Computed values

manganese distannide (MnSn2) [I4/mcm, No. 140]
functional: r2SCAN+D3
unit cell volume: 246.7 Å³
number of formula units Z: 4

PtRhFe2 [P4/mmm, No. 123]
functional: DFT-r2SCAN
unit cell volume: 54.12 Å³
number of atoms in the cell: 4

YAlO3 [P2_1/m, No. 11]
functional: DFT-HSE06
unit cell volume: 138.7 Å³
number of atoms in the cell: 10

LaFI2 [P6_3/mmc, No. 194]
functional: rev-vdW-DF2
unit cell volume: 248.1 Å³
number of atoms in the cell: 8

Cd2AsI [I-42d, No. 122]
functional: HSE06+D3
unit cell volume (Z = 4): 517.9 Å³

Zr4MnSi [P4/mcc]
functional: DFT-r2SCAN
unit cell volume: 238.9 Å³
number of atoms in the cell: 12

Ga2AgAsS2 [Cmc2_1, No. 36]
functional: DFT-r2SCAN
unit cell volume (24 atoms): 528.5 Å³

PtLaSb [I4_1md, No. 109]
functional: DFT-r2SCAN
unit cell volume: 311.1 Å³
number of formula units Z: 4

TlIn3SbBi3 [Amm2, No. 38]
functional: DFT-PBE
unit cell volume (Z = 2): 494.9 Å³

Au2RhSr8 [C2/m, No. 12]
functional: r2SCAN+SOC
unit cell volume (Z = 2): 903.0 Å³

SnCuAgTe3 [Cc, No. 9]
functional: r2SCAN+rVV10
unit cell volume (24 atoms): 730.8 Å³

Gd4PtZn [F-43m]
functional: PBE+U
unit cell volume (Z = 16): 2589 Å³